{"compound": "AgCuAl₆", "space_group": "Fm3̄m, cubic", "method": "GGA-PBEsol", "compression modulus [GPa]": 95}
{"compound": "Np(PO₄)F₂", "space_group": "Pmmn, orthorhombic", "method": "r²SCAN+rVV10", "per-atom electron population of the occupied O(2p) states": 4.8, "occupied O 2p band center relative to the valence band maximum [eV]": -3.77, "per-atom electron population of the occupied F(2p) states": 5.3, "occupied F 2p band center relative to the valence band maximum [eV]": -4.16}